First-principles data

1. monoclinic GeSiN₂O (Cm, #8), neutral V_O center (next to 2 Si), 30-atom supercell, elemental reference states: RPBE (remark: doubtful: it includes the strain energy of another functional's geometry) formation energy 4.97 eV
2. monoclinic Zr₂Nb₃SiCN₃ (Cm, #8), neutral V_Nb center (6-fold site), 30-atom supercell, elemental reference states: PBEsol formation energy 2.05 eV
3. Ge7Si (Pmm2), neutral Ge vacancy (site 1 of 5), under +3% of biaxial strain in the (100) plane ({110} on the underlying cubic axes), 32-atom cell, Si-rich: PBEsol formation energy 2.92 eV
4. trigonal ordered Mg₀.₅Zn₀.₅O (P3m1, #156), neutral V_Zn center, 36-atom supercell, elemental reference states: PBEsol formation energy 5.77 eV